formula, symmetry, system, functional, result
FeSc(AsO₄)₂, "I-4m2, No. 119", -, HSE, maximum absolute local magnetic moment on Fe (atomic-sphere integration) 4.16 Bohr magnetons
LiBeSb, P63mc, at 600 K, r²SCAN, 50% thermal conductivity accumulation frequency at 100 nm grain size 83 cm⁻¹; 90% thermal conductivity accumulation frequency at 100 nm grain size 114 cm⁻¹